Computed values

Compound & Symmetry & Theory & Result \\
\hline
Ta$_{4}$Se$_{3}$S$_{5}$ & Cm, no. 8 & HSE06+D3(BJ) & volume of the conventional unit cell 465.3 Å³; number of formula units Z 2 \\
CaSrB$_{4}$C$_{4}$ & I422, no. 97 & r²SCANh & volume of the conventional unit cell 225.4 Å³; number of atoms in the cell 20 \\